Simulation summary

SrPt2Sn2 intermetallic [C2/m, monoclinic] by DFT-r2SCAN -> unit cell volume 240.0 Å³, number of formula units Z 2
Nb4Ir intermetallic [I4/m, tetragonal] by DFT-r2SCAN -> unit cell volume (Z = 2) 171.4 Å³, volume per atom 17.14 Å³
CdHgS2 (cadmium mercury sulfide) [R3m, rhombohedral] by DFT-PBEsol -> unit cell volume (hexagonal axes, 12 atoms) 301.9 Å³
Ge5C7 [P3m1, trigonal] by rVV10 -> unit cell volume (Z = 1) 143.2 Å³
RhBO3 [R-3c, rhombohedral] by r²SCAN+rVV10 -> unit cell volume (hexagonal axes) 267.9 Å³, number of formula units Z 6
Ba2CoTcO6 (barium cobalt technetium oxide) [Fm-3m, cubic] by r²SCAN+U -> unit cell volume 525.2 Å³, number of atoms in the cell 40, volume per atom 13.13 Å³
MnFeIr2Co2In2 [P-4m2, tetragonal] by BEEF-vdW -> unit cell volume 119.1 Å³, number of formula units Z 1
VMoP2 (vanadium molybdenum phosphide) [P-3m1, trigonal] by DFT-r2SCAN -> unit cell volume 55.20 Å³, number of atoms in the cell 4
GeSiO4 [C2221, orthorhombic] by DFT-PBE -> unit cell volume (24 atoms) 367.2 Å³
GaAl3AsP2Sb [Amm2] by HISS -> unit cell volume (16 atoms) 365.5 Å³
Cu2CdGeTe2Se2 [C2] by HSE06+D3 -> unit cell volume 395.7 Å³, number of atoms in the cell 16
Na2TeO4 [C2/m] by DFT-r2SCAN -> unit cell volume (14 atoms) 174.0 Å³
PtCdSeTe [P4/mmm, tetragonal] by DFT-r2SCAN -> unit cell volume (Z = 1) 88.99 Å³
rocksalt cadmium(II) sulfide [Fm-3m, cubic] by RPBE -> unit cell volume 173.1 Å³, number of formula units Z 4
Li2SnSiS4 [I-42m, tetragonal] by r²SCAN+rVV10 -> unit cell volume (16 atoms) 313.6 Å³
Cs2ZnGe2O6 [C2221] by DFT-r2SCAN -> unit cell volume 768.2 Å³, number of atoms in the cell 44